{"formula": "rhombohedral Al2Co4NiRu", "sg": "R-3m, rhombohedral", "xc": "GGA-PBEsol", "ΔEf [eV/atom]": -0.18}
{"formula": "Ti4Sn2CP", "sg": "P-3m1", "xc": "r²SCAN", "ΔEf [eV/atom]": -0.78}